Calculated properties

Task: estimate the r2SCAN result for AlInMgTe4 (I-4, #82).
Answer: unit cell volume (14 atoms) 480.5 Å³

Q: What does SevenNet-l3i5 (machine-learned potential) give for CaO5Sn2 (Cmcm, #63)?
A: The conventional cell volume is 474.1 Å³ and the number of atoms in the cell is 32.

Task: estimate the BEEF-vdW result for CaIn2Ge2 (C2/m).
Answer: cell volume V 264.4 Å³ and number of atoms in the cell 10

Task: estimate the HSE06+D3 result for Hg2Te3Zn (Cc, #9).
Answer: cell volume 751.0 Å³, number of atoms in the cell 24 and volume per atom 31.29 Å³

Q: What does r2SCAN give for Ag2LuO4Y3 (Amm2, #38)?
A: The volume of the unit cell (Z = 2) is 357.4 Å³ and the volume per atom is 17.87 Å³.

Task: estimate the PET-OMAD-S (machine-learned potential) result for AsMg2SbSr (P3m1, #156).
Answer: unit cell volume (5 atoms) 135.1 Å³

Task: estimate the PBEsol+U result for Ge2KLaO6 (Imm2, #44).
Answer: unit cell volume 220.3 Å³ and number of atoms in the cell 20

Task: estimate the r2SCAN result for Pb3Se2SnTe2 (Cmmm, #65).
Answer: unit-cell volume 506.6 Å³ and number of formula units Z 2

Q: What does r2SCAN give for In5LaSr4 (P4/mmm, #123)?
A: The volume of the unit cell (10 atoms) is 328.9 Å³.

Q: What does r2SCAN give for PtSi2Zr (Cmcm, #63)?
A: The conventional cell volume (Z = 4) is 262.8 Å³.

Q: What does r2SCAN give for Ag2Se (Fm-3m)?
A: The conventional cell volume is 261.0 Å³ and the number of atoms in the cell is 12.

Q: What does PBE give for FeCr2S4 (C2/m)?
A: The unit cell volume (14 atoms) is 208.0 Å³.

Task: estimate the PET-OMat-S (machine-learned potential) result for inverse Heusler CoSiTi2.
Answer: volume of the conventional unit cell (16 atoms) 218.0 Å³

Task: estimate the LAK result for AlTa (P-6m2, #187).
Answer: conventional cell volume 34.95 Å³ and number of formula units Z 1

Task: estimate the r2SCAN+SOC result for Ba2InSr (P4/mmm, #123).
Answer: unit-cell volume (Z = 1) 201.7 Å³

Q: What does PBEsol give for cubic antiperovskite Ba3NSb?
A: The unit cell volume is 161.8 Å³, the number of formula units Z is 1 and the volume per atom is 32.35 Å³.

Task: estimate the PBEsol result for LaPdZn4 (F-43m, #216).
Answer: cell volume 410.0 Å³, number of atoms in the cell 24 and volume per atom 17.08 Å³

Q: What does optPBE-vdW give for B2CoNi (Pmc2_1, #26)?
A: The cell volume V (8 atoms) is 64.29 Å³.

Q: What does r2SCAN give for LiBH4 (Cc)?
A: The conventional cell volume is 198.2 Å³ and the number of atoms in the cell is 24.

Task: estimate the r2SCAN result for MgB4 (Pnma).
Answer: unit cell volume (Z = 4) 177.4 Å³

Task: estimate the PBEsol result for Ag8Rh (I4/mmm, #139).
Answer: cell volume V (18 atoms) 292.4 Å³

Q: What does SevenNet-0 (machine-learned potential) give for FeLaSi (P4/nmm, #129)?
A: The volume of the unit cell is 120.4 Å³ and the number of formula units Z is 2.

Task: estimate the PBEsol result for Ga2GeO6Zn (R3, #146).
Answer: unit cell volume (hexagonal axes, 30 atoms) 294.4 Å³ and volume per atom 9.814 Å³

Q: What does r2SCAN+rVV10 give for CaSn4Te5 (R-3m, #166)?
A: The conventional cell volume (hexagonal axes, 30 atoms) is 965.4 Å³.

Task: estimate the r2SCAN+U result for CoLaO3 (C2/c, #15).
Answer: volume of the conventional unit cell (Z = 4) 223.2 Å³

Q: What does BLYP give for Ba2BiInSe5 (Cmc2_1, #36)?
A: The conventional cell volume (36 atoms) is 1220 Å³.

Q: What does r2SCAN give for N2SeTh2 (I4/mmm, #139)?
A: The conventional cell volume is 206.0 Å³ and the number of formula units Z is 2.

Q: What does r2SCAN+U+rVV10 give for FeNbI6 (C2)?
A: The unit-cell volume is 578.4 Å³ and the number of atoms in the cell is 16.

Q: What does EAM (force field) give for Au4CoCuNi2 (P4mm, #99)?
A: The volume of the conventional unit cell (8 atoms) is 113.0 Å³.

Task: estimate the PET-OMat-S+D3(BJ) (machine-learned potential) result for AlCdInTe4 (I-4, #82).
Answer: volume of the conventional unit cell 462.5 Å³ and number of formula units Z 2

Task: estimate the r2SCAN result for AlC3Ta4 MAX phase.
Answer: conventional cell volume (Z = 2) 204.2 Å³

Q: What does PET-OMat-S (machine-learned potential) give for HfN4NbTa2 (P-6m2, #187)?
A: The conventional cell volume is 87.86 Å³, the number of atoms in the cell is 8 and the volume per atom is 10.98 Å³.